Crystal  Space group  Method  Result
monoclinic Pt2ZnSi  P21/m, no. 11  DFT-PBEsol  cell volume 123.1 Å³; number of formula units Z 2
trigonal Mo2Ti2S7Se  P3m1, no. 156  PBE+D3(BJ)  cell volume 216.8 Å³; number of formula units Z 1
monoclinic BiI2Cl  C2/m, no. 12  r²SCAN+rVV10  cell volume (Z = 4) 643.5 Å³; volume per atom 40.22 Å³
tetragonal Cu3AsSe4  I-42m, no. 121  PET-OMat-S (machine-learned potential)  cell volume 353.5 Å³; number of formula units Z 2